formula, symmetry, method, result
orthorhombic CsTlBr₄ (cesium tetrabromothallate(III)), "P2₁2₁2₁, No. 19", r²SCAN+rVV10, energy separation ΔE to the next valence band 0.00 eV
ScZr2, C2/m, DFT (r2SCAN), interband part of Im ε(ω) at a photon energy of 0.5 eV 60; interband part of Im ε(ω) at a photon energy of 0.75 eV 57; interband part of Im ε(ω) at a photon energy of 1 eV 40; interband part of Im ε(ω) at a photon energy of 1.25 eV 31; interband part of Im ε(ω) at a photon energy of 1.5 eV 28; interband part of Im ε(ω) at a photon energy of 2 eV 27